ordered La3Ga0.5Al0.5 (I4/mmm, #139) was studied in r²SCAN, where its ρλ figure of merit along the worst transport axis equals 60.4 ×10⁻¹⁶ Ω m².
Within r²SCAN, Cd3Zn3S2Se4 (Pm) (+0.8% biaxial strain in the (001) plane) is found to have a calculated E_gap of 1.24 eV.
Within r2SCAN+U+rVV10, FeSi2O6 (C2/c) is found to have a shortest Si–O bond length of 1.61 Å and a shortest Fe–O bond length of 1.81 Å.
Ti6Sn2O (Fm-3m, #225) was studied in PBEsol, where its atomic volume equals 15.6 Å³ per atom.
Cs2HgFBr3 (Immm, #71) was studied in LDA, where its atomic volume equals 32.0 Å³ per atom.
Within r2SCAN+rVV10, cesium hexabromoniobate(V) (C2/c, #15) is found to have a conduction-band density-of-states effective mass of 5.1 m₀, an effective DOS Nc (T = 300 K) of 2.9e+20 cm⁻³, a spacing of the two lowest CBs of 0.00 eV, an effective mass of a hole (m*h) of 3.4 m₀, a hole density-of-states effective mass of 8.6 m₀ and a valence band effective density of states Nv at room temperature of 6.3e+20 cm⁻³.
Within r²SCAN, CsHF3 (P21/c) is found to have a hole eff. mass (b direction) of 3.8 m₀ and an effective mass of holes in a direction inclined at 29° to [101] of 37 m₀.
CaAl2C2 (I4/mmm, #139) was studied in r²SCAN, where its density ρ equals 2.88 g/cm3, its energy relative to competing phases equals 211 meV/atom and its cohesive energy Ec equals 5.04 eV per atom.
Mg4InSn (P4/mmm, #123) was studied in r²SCAN, where its atomic volume equals 25.9 Å³ per atom.
PbBiS2F (P4/nmm, #129) was studied in r2SCAN+rVV10, where its atomic volume equals 22.5 Å³ per atom.
Within r²SCAN, a (-111)-oriented Cu4NiSi2S7 surface (P1, #1) (Si termination above S and, on the other side, S termination above Cu and S) is found to have a γ_avg of 0.59 J m⁻² and an azimuthally averaged mean surface stress (tensile > 0) of 0.2 N/m.
Within LDA, Y3Zr2N4 (P-3m1) is found to have a calculated E_gap of 0.00 eV.
Within r2SCAN+rVV10, Cs2ThBr4F2 (C2/m, #12) is found to have an effective mass of holes in a direction inclined at 21° to [101] of 0.87 m₀, an effective mass of holes in a direction inclined at 17° to [10−1] of 6.2 m₀ and a hole eff. mass (b direction) of 7.5 m₀.
CrMoSe2S2 (P-6m2, #187) (300 K) was studied in r2SCAN+rVV10, where its a-axis phonon thermal conductivity κph equals 62 W/mK, its lattice contribution to the b-axis thermal conductivity equals 62 W/mK and its lattice thermal conductivity along the c axis equals 1.5 W/mK.
Y2RhAl8 (P4/mmm, #123) was studied in r²SCAN, where its shortest Rh–Al bond length equals 2.52 Å, its closest Al–Al contact distance equals 2.69 Å and its shortest Y–Al bond length equals 3.00 Å.
Within r2SCAN and r2SCAN+rVV10, Ba4BiAsO (I4mm, #107) is found to have a static εr of 25.9.
Within r2SCAN shifted to the HSE06 gap, AgV2O6H (C2/c, #15) is found to have an index of refraction at 589 nm for light polarized 5° from the c-axis of 2.07, a refractive index n along [010] at λ = 589 nm of 2.24 and an index of refraction at 589 nm approximately perpendicular to the bc-plane of 2.30.
AgSbTeSe (Cm, #8) was studied in r2SCAN+rVV10, where its silver electric field gradient (Vzz) equals -3.98 ×10²¹ V/m², its ηQ(Ag) equals 0.57, its antimony electric field gradient (Vzz) equals -13.2 ×10²¹ V/m², its Sb NQCC (absolute value) equals 173 MHz and its highest Sb NQR frequency equals 51.8 MHz.
Within HSE06+D3, rock-salt SrTe (Fm-3m) is found to have an atomic volume of 35.3 Å³ per atom.
Ni4TiSi3 (Cmm2, #35) was studied in OFR2, where its calculated E_gap equals 0.00 eV.
Within r²SCAN, RbMg4Bi3 (P4/mmm) is found to have a lowest zone-center optical phonon frequency (negative if imaginary) of 40.99 cm⁻¹, a directionally averaged lattice thermal conductivity κL at room temperature of 1.554 W/mK, a κ_lat ⊥ c at room temperature of 2.118 W/mK, a lattice thermal conductivity κL along c at room temperature of 0.426 W/mK and a direction-averaged lattice contribution to the thermal conductivity at room temperature with every element isotopically pure of 1.603 W/mK.
MgCd5S4Te2 (P3m1, #156) was studied in r²SCAN, where its elastic stiffness constant C13 equals 37.46 GPa, its elastic stiffness constant C33 equals 83.34 GPa, its elastic stiffness constant C44 equals 13.00 GPa, its VRH Poisson's ratio equals 0.364, its longitudinal sound velocity vl (polycrystalline) equals 3.892 km/s and its aggregate shear-wave velocity VS equals 1.802 km/s.
Within r2SCAN with HSE06 band edges, O(i) in magnesium orthogermanate (Imma, #74) (growth conditions most conducive to defect formation) is found to have a charge-state +1 formation energy (EF at the VB maximum) of 1.94 eV, a charge-state 0 formation energy (EF at the VB maximum) of 3.20 eV, a charge-state -1 formation energy (EF at the VB maximum) of 6.59 eV and a charge-state -2 formation energy (EF at the VB maximum) of 9.77 eV.
Within HISS+SOC, Rb2TlI3 (Immm, #71) (+0.75% biaxial strain parallel to (001)) (remark: without LO-TO splitting) is found to have a highest phonon wavenumber at q = 0 (without LO–TO splitting) of 80 cm⁻¹.